DFT results

When VI2 (#62) is calculated with r²SCAN, the largest atomic moment is 2.69 μB, the magnetisation is 0.36 T and the lead of parallel spins over the best other order is 3 meV per magnetic atom.
As measured, SrCoO3 (perovskite, Pm-3m) has a density of 5.605 g/cm³ (from unit-cell volume). We ran r²SCAN on SrCoO3 (P63/mmc) and found that its density is 5.51 g/cm³, its cohesive energy is 5.04 eV/atom and its states at Fermi level is 0.51 per eV per atom.
We ran r²SCAN, for the best-conducting or the mean polarisation on Pd2Sb (#139) and found that its energy of the lowest plasmon for the best-conducting or the mean polarisation is 13.91 eV.
When LaSi2Ge2 (#164) (on the lattice of LaAl2Ge2) is calculated with r²SCAN, the density of states within about 0.2 eV of the Fermi level is 0.519 states/eV per atom, the Drude plasma energy (mean over directions) is 4.861 eV, the Drude plasma energy (in the basal plane) is 4.796 eV, the Drude plasma energy (along c) is 4.986 eV, the resistivity times mean free path, ρλ (mean over directions) is 13.67 10⁻¹⁶ Ω m² and the resistivity times mean free path, ρλ (in the basal plane) is 13.93 10⁻¹⁶ Ω m².
We ran MACE-MPA-0 (machine-learned potential) on Li2ZrN2 (#164) (+1.6% biaxial strain in the (0001) plane, other dimensions held) and found that its energy relative to the unstrained cell is 6.545 meV/atom and its mean in-plane stress, positive in tension is 6.085 GPa.
When BaAlH5 (Pna21) is calculated with r²SCAN, the density is 3.43 g/cm³, the energy above competing phases is -42 meV/atom and the cohesive energy is 2.91 eV/atom.
When ordered Sn0.25Ge0.75Se (#12) (+1% biaxial strain in the (001) plane) is calculated with r²SCAN, the volume is 24 Å³ per atom.
When Sr2Ni5Ge3 (#166) is calculated with LDA, the formation energy is -0.5 eV per atom.